First-principles data

formula  symmetry  case  method  remark  result  measured
OSeSr₂  Pmmn  -  r²SCAN  -  r2SCAN-BTE κl ∥ a at 300 K 3.62 W/mK; b-axis lattice thermal conductivity at 300 K from the Boltzmann transport equation with r2SCAN 4.44 W/mK; r2SCAN BTE lattice thermal conductivity along c at 300 K 3.03 W/mK; mean free path above which phonons carry half of the heat at 300 K (Boltzmann transport, r²SCAN) 15.3 nm; Tr(κL)/3 of the isotopically pure material at 300 K (BTE, r2SCAN functional) 3.75 W/mK; Γ_4ph/Γ_total of heat-carrying phonons at 300 K (r2SCAN, BTE) 13.5 %  -
antiperovskite La3InO  Pm-3m  at 1.5 GPa  MACE-MPA-0 (machine-learned potential)  -  wavenumber of the lowest-lying optical phonon at the Brillouin zone centre (negative if imaginary) 65.08 cm-1  -
ScCrRh2  P4/mmm  -  r²SCAN  -  K0 164 GPa  -
Ce2CrN3  Immm  -  r²SCAN  -  closest Cr–N contact distance 1.92 angstrom; closest Ce–N contact distance 2.34 angstrom  -
CsTl2MoCl6  P21/c  -  r2SCAN+U+rVV10  -  magnetic moment 0.30 μ_B/atom  -
Ni₅Pr  P6/mmm  ε_biax = +2.4% in the (0001) plane  CHGNet 0.3.0 (machine-learned potential)  -  strain energy 8.782 meV atom⁻¹; average in-plane stress (tensile positive) 3.874 GPa  -
Se₈Ta₃V  R3̄m  -  r2SCAN+rVV10  -  K0 37 GPa  -
Sc3InGaN5  R3m  -  PBEsol  -  wavenumber of the lowest-lying optical phonon at the Brillouin zone centre (negative if imaginary) 85.80 cm-1; average high-frequency dielectric constant 9.405; κL perpendicular to c at 300 K 8.551 W/mK; directionally averaged long-wavelength refractive index 3.067  -
triclinic Ca₂V₂O₇(101) on a monoclinic Ta₂O₅(111) substrate  -  -  r2SCAN+rVV10  -  W_sep 1.12 J m⁻²; smallest cross-interface atomic separation 2.10 angstrom; interfacial dipole shift -1.09 eV  -
MgAs2  I4122  O on As's site  r2SCAN with HSE06 band edges  -  zero-phonon line energy E_ZPL for capture of an electron by the defect with charge 0 0.77 eV; Franck–Condon shift for electron capture at charge 0 0.27 eV; average phonon energy for electron capture in charge state 0 24 meV; lower limit on the Huang–Rhys factor for electron capture by a center of charge 0 11.2; classical electron capture barrier for charge state 0 0.22 eV; emission maximum assuming radiative electron capture by a center of charge 0 0.50 eV  -
AlB2-type MgB2  P6/mmm  -  r2SCAN+rVV10  -  calculated band-gap energy 0.00 eV  band gap 0 eV (a metal, no gap)
Ba6RhPd2Au  R3  Pt substituting for Rh, 1 in 4  LDA  -  N(E) within ~0.4 eV of EF 0.619 states/eV per atom  -
AuPdZn  I4mm  ε_biax = +2.25% in the (001) plane  HSE06  -  wavenumber of the lowest-lying optical phonon at the Brillouin zone centre (negative if imaginary) 101.7 cm-1  -
CdMgO₇P₂  C2  -  r²SCAN  -  EFG tensor eigenvalue Vzz for P 6.29 ×10²¹ V/m²; EFG asymmetry (P) 0.18  -
ottemannite Sn2S3  Pnma  holes  HSE06 with spin–orbit coupling  -  Seebeck coefficient at 600 K and a carrier concentration of 1e+18 cm⁻³ 621 μV/K; Seebeck coefficient at 600 K and a carrier concentration of 1e+19 cm⁻³ 423 μV/K; Seebeck coefficient at 600 K and a carrier concentration of 1e+20 cm⁻³ 228 μV/K; Seebeck coefficient at 600 K and a carrier concentration of 1e+21 cm⁻³ 58 μV/K  -
In₂O₆W  P4₂/mnm  temp. 300 K  r²SCAN  -  frequency at 50% cumulative lattice thermal conductivity for 100 nm grains 93 cm-1; frequency at 90% cumulative lattice thermal conductivity for 100 nm grains 201 cm-1  -
GaInN₄Sc₂  R3m  -  r2SCAN+D3(BJ)  without LO-TO splitting  top zone-centre optical mode 664 cm-1  -
C₄NbTaTi₂  P2/m  -  r²SCAN  -  cell volume per atom 10.7 Å^3/atom  -
Al₂AuRh  Cm  -  r²SCAN  -  imaginary part of the interband dielectric function at 0.5 eV 28; imaginary part of the interband dielectric function at 0.75 eV 28; imaginary part of the interband dielectric function at 1 eV 22; imaginary part of the interband dielectric function at 1.25 eV 21; imaginary part of the interband dielectric function at 1.5 eV 21; imaginary part of the interband dielectric function at 2 eV 20  -
GaPdScZn  F4̄3m  -  r²SCAN  -  unscreened free-electron (Drude) plasma energy 4.40 eV; position of the lowest plasmon resonance 14.21 eV; Q_LSP (−ε′/ε″) at 633 nm 0.13; total solar absorptance of an opaque surface 49 %; daylight transmittance of a 10 nm film 34 %; avg. Im ε_inter for λ from 800 to 2500 nm 18  -
Cu₃O₈P₂  P2₁/c  -  r²SCAN  -  E_hull 7 meV atom⁻¹; cohesive energy 4.83 eV/atom; density ρ 4.63 g/cc  -
Ti2CS  P63/mmc  (0001) surface, ending in half a plane of S over Ti  r²SCAN  -  average surface stress (fxx + fyy)/2 (positive in tension) 1.8 N/m  -
BrLuPo  Pmmn  -  r2SCAN+rVV10 shifted to the HSE06 gap  -  calculated onset–gap separation (E_onset − E_gap) 1.13 eV; absorption threshold for vertical transitions at α = 10 μm⁻¹ 2.72 eV; linear absorption coefficient (direct transitions, 589 nm) 0.041 per μm; photovoltaic efficiency limit of a 0.5 μm film from direct optical transitions 6.4 %  -
As₂Na₈Po  Immm  -  r2SCAN+rVV10  -  E_hull 17 meV atom⁻¹; cohesive energy 2.24 eV/atom; density ρ 3.28 g/cc; energy of formation including the spin-orbit interaction -0.616 eV/atom  -